Li2MgGeSeS3 [P1] / r²SCAN / formation energy per atom: -1.18 eV atom⁻¹
Zr2PuNa2Te6 [C2/m] / r2SCAN+rVV10 / formation energy per atom: -1.17 eV atom⁻¹
NbIO4F2 [P1] / rVV10 / formation energy per atom: -1.93 eV atom⁻¹
Rb5NpF9 [Cmc21] / r2SCAN+U / formation energy per atom: -3.34 eV atom⁻¹